DFT results

When the tantalum ruthenium cobalt silicide Ta$_3$RuCo$_2$Si$_3$ (Pmma) is calculated with PBE, the volume of the unit cell (Z = 2) is 254.2 Å³ and the volume per atom is 14.12 Å³.

We ran r2SCAN on SmZnAsO (P4/nmm) and found that its volume of the unit cell (Z = 2) is 143.2 Å³.

When Ge$_2$SiC$_3$ (P3m1) is calculated with PBEsol, the volume of the unit cell (6 atoms) is 69.75 Å³.

When SC16 GaAs is calculated with PET-OMAD-S (machine-learned potential), the volume of the unit cell is 334.3 Å³, the number of atoms in the cell is 16 and the volume per atom is 20.89 Å³.

When CuSc$_2$TeO$_6$ (Pnma) is calculated with r2SCAN+rVV10, the volume of the unit cell (80 atoms) is 1014 Å³.

We ran PET-OMAD-S (machine-learned potential) on Al (R$\bar{3}$c) and found that its volume of the unit cell (hexagonal axes, 24 atoms) is 398.4 Å³.

When LaYO3 (P3m1) is calculated with SevenNet-l3i5+D3(BJ) (machine-learned potential), the volume of the unit cell is 74.78 Å³ and the number of formula units Z is 1.

When alpha-GaPO4 (P3121) is calculated with SevenNet-0 (machine-learned potential), the volume of the unit cell is 246.0 Å³ and the number of atoms in the cell is 18.

We ran PBEsol on BaSrHfSnO$_6$ (Pmmm) and found that its volume of the unit cell (10 atoms) is 138.8 Å³.

When Y$_2$ScAg$_3$ intermetallic (P4/mmm) is calculated with BEEF-vdW, the volume of the unit cell (6 atoms) is 139.4 Å³.

We ran SevenNet-l3i5 (machine-learned potential) on CuAu-ordered InGaP2 (P-4m2) and found that its volume of the unit cell is 94.15 Å³ and its number of formula units Z is 1.

When the copper oxide Cu$_2$O$_3$ (Fdd2) is calculated with PBEsol, the volume of the unit cell is 389.1 Å³, the number of formula units Z is 8 and the volume per atom is 9.728 Å³.

We ran r2SCAN on B2 IrGa and found that its volume of the unit cell (2 atoms) is 27.72 Å³.

We ran r2SCAN on Co7Ni (Im-3m) and found that its volume of the unit cell is 175.0 Å³ and its number of formula units Z is 2.

When the scandium indium yttrium nitride Sc$_5$InYN$_7$ (R3m) is calculated with PBEsol, the volume of the unit cell (hexagonal axes, 42 atoms) is 495.0 Å³.

When Er2Ir6B (Fm-3m) is calculated with PBEsol, the volume of the unit cell is 534.2 Å³, the number of atoms in the cell is 36 and the volume per atom is 14.84 Å³.